First-principles data

* NbV3O8 (space group C222): MACE-MPA-0 (machine-learned potential) volume of the unit cell 294.2 Å³, number of atoms in the cell 24
* Mg3WNi12 (space group P4/mmm): SevenNet-l3i5 (machine-learned potential) cell volume (Z = 1) 191.9 Å³
* InSnSb2 (space group #65): PBEsol unit cell volume 223.5 Å³, number of formula units Z 2, volume per atom 27.94 Å³
* CoPt4Zn (space group #123): PET-OMat-S (machine-learned potential) unit-cell volume 87.32 Å³, number of formula units Z 1, volume per atom 14.55 Å³
* La3Ag4Zn4 (space group #71): r2SCAN volume of the conventional unit cell 487.1 Å³, number of formula units Z 2, volume per atom 22.14 Å³
* Pd2AuIn (space group #225): r2SCAN cell volume V (16 atoms) 268.2 Å³
* Ba2IrNiZn6 (space group #166): r2SCAN unit-cell volume (hexagonal axes) 644.5 Å³, number of formula units Z 3, volume per atom 21.48 Å³
* Sc3NiSi3 (space group #62): r2SCAN conventional cell volume 462.6 Å³, number of formula units Z 4
* Ge3Ir2Te3 (space group #148): r2SCAN+rVV10 unit cell volume (hexagonal axes, 48 atoms) 1086 Å³, volume per atom 22.62 Å³
* Li4RhH4 (space group #87): r2SCAN conventional cell volume (Z = 2) 159.1 Å³
* Cs4Rb2MgV2PoO8 (space group #164): r2SCAN cell volume V (18 atoms) 482.6 Å³
* Li2ZnSiGeO6 (space group #3): rigid-ion Morse (force field) unit cell volume 150.7 Å³, number of atoms in the cell 11